First-principles data

AlGeP (P3m1), conduction-band electrons; HSE06 with spin–orbit coupling; highest power factor over relaxation time (300 K): 14 ×10¹⁰ W/(m K² s); highest power factor over relaxation time (600 K): 40 ×10¹⁰ W/(m K² s); highest power factor over relaxation time (900 K): 80 ×10¹⁰ W/(m K² s)
SiO₂ (001) [P4₁2₁2]/sillenite-type Bi₁₂SiO₂₀ (100) stack, coincidence cell 2; r2SCAN+rVV10; work of separation: 0.813 J/m²; shortest distance across: 1.61 Å; interface dipole: 0.654 eV
CePaS₄ (I4₁/amd); r²SCAN; formation energy: -2.07 eV per atom
LaIr₅/BAs (001) stack; r2SCAN with HSE06 band edges (remark: this method failed its lab check); electron barrier: 1.15 eV; hole barrier: 0.61 eV
Cs₂ZnGe₃S₈ (P2₁/c); B3LYP (remark: it relaxed far from the starting structure); formation energy: -0.84 eV per atom
Hf₂IrRhAs₂ (P4̄m2); PBEsol; shear modulus (Hill average): 61.75 GPa; Young's modulus (Hill average): 165.4 GPa; energy of mixing from HfRhAs and HfIrAs in the F-43m structure: 0.837 meV/atom; Poisson's ratio (Hill average): 0.339; longitudinal speed of sound in a polycrystal: 4.578 km/s; transverse speed of sound in a polycrystal: 2.257 km/s
LiTmNiSn (F4̄3m); r²SCAN; nearest neighbours (Li–Sn): 2.79 Å; nearest neighbours (Li–Tm): 2.79 Å; nearest neighbours (Tm–Ni): 2.79 Å
AgCuGa2Se4 (I-4); r2SCAN with spin–orbit coupling (remark: The undoped crystal's own electrons and holes change the coefficient by 10 μV/K or more up to 10¹⁸ per cm³ at 600 K and up to 10¹⁹ at 900 K, and the second set's often at heavier doping and lower temperature too. Those values, of which some even have their sign reversed, hang on the gap, and on giving electrons and holes the same relaxation time. r2SCAN usually makes a gap too narrow. HSE06 gives these bands a gap of 1.28 eV); undoped conductivity over relaxation time (300 K): 2.7e-05 ×10¹⁸ per Ω m s; undoped conductivity over relaxation time (600 K): 0.018 ×10¹⁸ per Ω m s; undoped conductivity over relaxation time (900 K): 0.22 ×10¹⁸ per Ω m s